Computed values

Q: What does GGA-PBEsol give for CoCu₇ [No. 11] (remark: another spin order may be lower)?
A: The magnetic moment per formula unit is 1.38 μB.

Q: What does r2SCAN meta-GGA give for Y₄AlSe₂ [No. 139]?
A: The magnetic moment per formula unit is 0.00 μB.

Q: What does PBE0 give for Bi₂TiO₅ [No. 36]?
A: The magnetic moment per formula unit is 0.00 μB.

Task: estimate the r2SCAN meta-GGA result for MnFe₂Co [No. 139].
Answer: magnetic moment per formula unit 10.19 μB

Task: estimate the r2SCAN meta-GGA result for Zr₂TiN [No. 71].
Answer: magnetic moment per formula unit 0.00 μB

Q: What does r2SCAN meta-GGA give for BaPbSi₂O₆ [No. 63]?
A: The magnetic moment per formula unit is 0.00 μB.

Task: estimate the r2SCAN meta-GGA result for CaMnSiH [No. 129] (remark: the magnetic order is undecided).
Answer: magnetic moment per formula unit 0.00 μB

Task: estimate the r2SCAN+rVV10 result for NiRuSb₂ [No. 11].
Answer: magnetic moment per formula unit 0.00 μB

Task: estimate the r2SCAN meta-GGA result for Pd₃IrCo₁₂ [No. 187] (remark: another spin order may be lower).
Answer: magnetic moment per formula unit 23.39 μB

Q: What does GGA-PBEsol give for Mo₃S₂Cl₆ [No. 8]?
A: The magnetic moment per formula unit is 0.00 μB.

Task: estimate the r2SCAN+rVV10 result for alpha-LiAlO₂ [No. 166].
Answer: magnetic moment per formula unit 0.00 μB

Task: estimate the GGA-PBEsol result for β-TaON [No. 14].
Answer: magnetic moment per formula unit 0.00 μB